Calculated properties

crystal; space group; theory; result
GaAlNAs; R3m; DFT-LDA; unit cell volume (hexagonal axes, 12 atoms) 193.2 Å³
KBO2; R-3c; DFT (PBEsol); "unit-cell volume (hexagonal axes) 1017 Å³; number of formula units Z 18; volume per atom 14.13 Å³"
PtGe4Se2Te3; Cm; DFT (PBEsol); "volume of the unit cell (20 atoms) 452.6 Å³; volume per atom 22.63 Å³"
rhombohedral Bi4Pd3Nd3; R3, rhombohedral; r2SCAN meta-GGA; "unit cell volume (hexagonal axes, 60 atoms) 1645 Å³; volume per atom 27.42 Å³"
monoclinic Cu2BeGeSe3S; Cm, monoclinic; r2SCAN meta-GGA; volume of the unit cell (16 atoms) 311.4 Å³
tetragonal CuPt2Ge3; P-4m2, tetragonal; r2SCAN meta-GGA; "unit cell volume 104.7 Å³; number of formula units Z 1; volume per atom 17.45 Å³"
orthorhombic AlMg2NaSe2S2; Fmm2, orthorhombic; HSE06 hybrid DFT; "unit cell volume 781.9 Å³; number of atoms in the cell 32; volume per atom 24.43 Å³"
MoSnPt3Se10; P3m1; GFN1-xTB (tight binding); "unit cell volume 284.3 Å³; number of formula units Z 1; volume per atom 18.95 Å³"
trigonal MoNbGe2; P3m1, trigonal; DFT-LDA; unit cell volume (8 atoms) 127.4 Å³
tetragonal CdLaO2Br; I4mm, tetragonal; r2SCAN meta-GGA; "unit cell volume 215.2 Å³; number of atoms in the cell 10"
trigonal Ga3InAs4; P3m1, trigonal; DFT-LDA; "conventional cell volume 376.7 Å³; number of formula units Z 2"
monoclinic Al2GaBN4; Pm, monoclinic; DFT (PBEsol); unit cell volume (8 atoms) 75.92 Å³
rhombohedral Os2Re3Ta4Lu; R-3m, rhombohedral; r2SCAN meta-GGA; "unit cell volume (hexagonal axes) 494.1 Å³; number of formula units Z 3"
trigonal GaAlPBi; P3m1, trigonal; PET-OMat-S (machine-learned potential); conventional cell volume (4 atoms) 106.3 Å³
Pr2FeS4; R-3m; DFT (PBE); volume of the conventional unit cell (hexagonal axes, 42 atoms) 1090 Å³
tetragonal SnCdCs2O4; I-4, tetragonal; r2SCAN meta-GGA; "unit cell volume (Z = 2) 338.9 Å³; volume per atom 21.18 Å³"
orthorhombic LaOS; Cmce, orthorhombic; r2SCAN meta-GGA; conventional cell volume (24 atoms) 469.4 Å³
orthorhombic PbSnSb2O4Cl2; Amm2, orthorhombic; LAK; unit cell volume (Z = 2) 391.1 Å³
VW; Cmme; OFR2; unit cell volume (8 atoms) 115.8 Å³
monoclinic Sn9Mg2O13; C2/m, monoclinic; r2SCAN meta-GGA; "unit cell volume (48 atoms) 726.7 Å³; volume per atom 15.14 Å³"
hexagonal Ir3ZrB4; P63/m, hexagonal; DFT (PBEsol); unit-cell volume (Z = 2) 173.0 Å³
monoclinic TaS2 (tantalum disulfide); Cm, monoclinic; r2SCAN+D3(BJ); "unit cell volume 116.5 Å³; number of formula units Z 2; volume per atom 19.42 Å³"
tetragonal Pb2GaMn2; P4/m, tetragonal; DFT (PBE); "conventional cell volume 215.7 Å³; number of formula units Z 2; volume per atom 21.57 Å³"
trigonal Ag2SrS2; P-3m1, trigonal; DFT (PBEsol); "cell volume V 106.3 Å³; number of formula units Z 1"
monoclinic ZnCd4Se4S; Cm, monoclinic; Stillinger-Weber (force field); "unit cell volume 520.0 Å³; number of formula units Z 2; volume per atom 26.00 Å³"
tetragonal RuY2Sr; P4/mmm, tetragonal; r2SCAN meta-GGA; cell volume V (Z = 1) 121.0 Å³
monoclinic LaSr2Si; P21/c, monoclinic; r2SCAN meta-GGA; unit cell volume (Z = 16) 2591 Å³
K3Br2Cl; P-3m1; r2SCAN+rVV10; cell volume V (6 atoms) 200.1 Å³
GaAlS3; Cc; r2SCANh; "unit cell volume (20 atoms) 437.6 Å³; volume per atom 21.88 Å³"
TaNbN2; P-6m2; DFT (PBE); "unit cell volume 43.76 Å³; number of formula units Z 1"
monoclinic As2Sb2Se3Te3; P2/m, monoclinic; DFT-LDA; "cell volume 268.9 Å³; number of formula units Z 1"
TaNSe; P21/c; DFT (PBEsol); volume of the conventional unit cell (12 atoms) 172.2 Å³